{"formula": "hexagonal HfBe5", "sg": "P6/mmm, #191", "xc": "r²SCAN", "convex hull distance ΔE_hull [meV/atom]": 0.0, "cohesive energy per atom [eV atom⁻¹]": 4.48, "DOS at E_F [per eV per atom]": 0.25, "Sommerfeld parameter γ from the bare DOS at E_F [mJ/(mol K²)]": 3.54, "theoretical density [g cm⁻³]": 6.11, "formation energy per atom including spin-orbit coupling [eV atom⁻¹]": -0.250, "experiment": "density 6.006 g/cm³ (X-ray density)"}
{"formula": "tetragonal PdAg12Au3", "sg": "P4/mmm, #123", "xc": "r²SCAN", "convex hull distance ΔE_hull [meV/atom]": 2, "cohesive energy per atom [eV atom⁻¹]": 3.11, "DOS at E_F [per eV per atom]": 0.25, "Sommerfeld parameter γ from the bare DOS at E_F [mJ/(mol K²)]": 9.3, "theoretical density [g cm⁻³]": 12.07, "formation energy per atom including spin-orbit coupling [eV atom⁻¹]": -0.062}